crystal  symmetry  functional  remark  result  experiment
AlPt7Sr2P3  No. 119  r2SCAN meta-GGA  -  calculated band-gap energy 0.00 eV  -
RaGdCuO5B  No. 100  r2SCAN meta-GGA  -  distance to the convex hull 0.0 meV/atom; cohesion energy 5.98 eV/atom; crystallographic density Dx 7.74 g/cc; energy of formation including the spin-orbit interaction -2.673 eV/atom  -
Sc2AlGaW2O12  P-3  DFT-LDA  doubtful: it includes the strain energy of another functional's geometry  ScAlWO6–ScGaWO6 mixing energy (P-31c endmembers as reference) -0.902 meV/atom  -
V2MgO4  No. 2  r2SCAN+U  -  distance to the convex hull 57 meV/atom; crystallographic density Dx 4.29 g/cc  V2MgO4 (spinel, Fd-3m): density 4.246 g/cm³ (X-ray density)
NiCoYGe2  No. 119  r2SCAN meta-GGA  -  average Y Bader charge 1.73 e; average Co Bader charge -0.22 e; average Ni Bader charge -0.38 e; average Ge Bader charge -0.57 e  -
BaGaN  Pmma  r2SCAN+rVV10  -  occupation n_2p per N atom 4.4; barycentre of the filled part of the N 2p band referenced to the Fermi energy -2.21 eV  -
Cr2LuNaO8  No. 119  r2SCAN meta-GGA  -  distance to the convex hull 0.0 meV/atom; cohesion energy 5.29 eV/atom; crystallographic density Dx 4.67 g/cc  -
Cu2LuO4  No. 88  vdW-DF2  doubtful: it includes the strain energy of another functional's geometry  enthalpy of formation -1.81 eV/atom  -
NiNb4Ge  No. 124  r2SCAN meta-GGA  -  minimum Ge–Ge interatomic distance 2.50 Å; minimum Ni–Ni interatomic distance 2.50 Å; Nb–Ni nearest-neighbor distance 2.61 Å  -
orthorhombic BiTaO4(010)/HfO2(011) (Pbca) interface  -  r2SCAN+rVV10 with HSE06 band edges  -  valence-band offset (BiTaO4 minus HfO2) 0.502 eV; conduction-band offset (BiTaO4 minus HfO2) -1.29 eV  -
CdHgTe2  No. 31  r2SCAN and r2SCAN+rVV10  -  largest ωLO among the polar modes 157 cm-1  -
NpScCa2N4  No. 10  r2SCAN meta-GGA  -  electron DOS mass mde 0.31 m_e; Nc at 300 K 4.2e+18 per cm³; energy difference from the first conduction band to the next with the same spin 0.85 eV; ΔE from CBM to opposite-spin CBM 0.18 eV; effective mass of holes 1.7 m_e; m*_DOS,h 2.3 m_e  -